Simulation summary

amorphous Cu69Hf31 | r²SCAN (remark: a learned potential made the glass) | vibrational contribution to the entropy at 300 K 4.51 k_B per atom | zero-point vibrational energy 27.0 meV per atom
amorphous Bi34Ti7Te59 oxide | r²SCAN+rVV10 (remark: a learned potential made the glass) | vibrational contribution to the entropy at 300 K 3.13 k_B per atom | zero-point vibrational energy 58.1 meV per atom